First-principles data

Task: estimate the DFT-r2SCAN result for rhombohedral Ba7EuIr2O12 [R32, no. 155].
Answer: formation energy relative to the convex hull 8 meV per atom, cohesive energy 5.40 eV atom⁻¹, theoretical density 7.52 g/cm^3 and formation energy with SOC -2.470 eV atom⁻¹

Q: What does r2SCAN+rVV10 give for triclinic C14H20N2NiO8S2 [P-1, no. 2]?
A: The formation energy relative to the convex hull is 162 meV per atom, the cohesive energy is 4.68 eV atom⁻¹ and the theoretical density is 1.81 g/cm^3.

Q: What does r2SCAN+rVV10 give for monoclinic Rb3Sr2USe6 [C2/m, no. 12]?
A: The formation energy relative to the convex hull is 0.0 meV per atom, the cohesive energy is 4.20 eV atom⁻¹, the theoretical density is 4.83 g/cm^3 and the formation energy with SOC is -1.822 eV atom⁻¹.

Task: estimate the r2SCAN+U+rVV10 result for monoclinic ordered Zr0.5Ti0.5I3 [C2/m, no. 12].
Answer: formation energy relative to the convex hull 0.0 meV per atom, theoretical density 4.89 g/cm^3 and formation energy with SOC -1.041 eV atom⁻¹